Computed values

r2SCAN gives hexagonal Co5Pd (#189) a density of 9.68 g/cm³, a cohesive energy of 4.56 eV/atom and a states at Fermi level of 0.837 per eV per atom.
r2SCAN predicts that tetragonal TiTcO4 (#113) has a density of 5.40 g/cm³, an energy above competing phases of 8 meV/atom and a cohesive energy of 6.21 eV/atom.
r2SCAN predicts that rhombohedral CuNi4O8 (#166) has a density of 5.34 g/cm³, an energy above competing phases of 25 meV/atom, a cohesive energy of 4.41 eV/atom and a states at Fermi level of 0.27 per eV per atom.
r2SCAN predicts that tetragonal actinium oxyfluoride (#129) has a volume of 17.9 Å³ per atom.
phonons alone in PBEsol, at 300 K gives rhombohedral Ca2MgPt3 (#166) a mean free path of electrons at 300 K of 13.5 nm.
r²SCAN+U predicts that Cd2Mn3O8 (C2/m) has a density-of-states mass of the electrons of 3.19 mₑ, an electrons' least distance to the next band, among the states near their edge of 0.04 eV, an electron mass in the lightest direction of 1.43 mₑ, an electron mass in the heaviest direction of 2.30 mₑ, an electrons' distance to the next band at their edge of 0.33 eV and a density-of-states mass of the holes of 3.30 mₑ.
HSE06 predicts that orthorhombic KBr2Cl (#62) has a calculated band gap of 3.39 eV.
PBEsol gives anti-CdI2-type disilver monofluoride (under uniaxial strain of -1% in the [1-100] direction) a density of states within about 0.2 eV of the Fermi level of 0.122 states/eV per atom, a Drude plasma energy (mean over directions) of 4.717 eV, a resistivity times mean free path, ρλ (mean over directions) of 22.67 10⁻¹⁶ Ω m², an energy relative to the unstrained cell of 0.337 meV/atom and a uniaxial stress, positive in tension of -0.724 GPa.
r²SCAN+rVV10 predicts that hexagonal ThIr3B2 (#191) has a largest atomic moment of 0.11 μB, a magnetisation of 0.03 T, a size of the spin polarisation at Fermi level of 10 % and a lead of parallel spins over the best other order of 5 meV per magnetic atom.
r2SCAN gives orthorhombic Nd3B2N4 (#71) a formation energy of -1.50 eV per atom.
PBEsol gives Zr3P2Te (R-3m) a magnetic moment of 0.00 μB per atom.
PBEsol predicts that delta-TiH2 (Fm-3m) (-4.5% biaxial strain in the (001) plane, other dimensions held) has a density of states within about 0.2 eV of the Fermi level of 0.444 states/eV per atom, a mean Fermi velocity of 2.168 10⁵ m/s, a Drude plasma energy (mean over directions) of 3.239 eV, a Drude plasma energy (in the basal plane) of 3.294 eV, a Drude plasma energy (along c) of 3.126 eV and a resistivity times mean free path, ρλ (mean over directions) of 12.11 10⁻¹⁶ Ω m².